Calculated properties

formula & space group & theory & result \\
\hline
rubidium copper plutonium chloride RbCuPuCl5 & C2/c, no. 15 & r2SCAN+rVV10 & energy above hull (E_hull) 75 meV atom⁻¹; crystal binding energy relative to isolated atoms 3.85 eV per atom; mass per unit volume 4.02 g/cc; energy of formation including the spin-orbit interaction -1.931 eV per atom \\
Tl3CaMn2Cl9 & P-3m1 & r2SCAN+U+rVV10 & energy above hull (E_hull) 31 meV atom⁻¹; mass per unit volume 4.53 g/cc; energy of formation including the spin-orbit interaction -1.624 eV per atom \\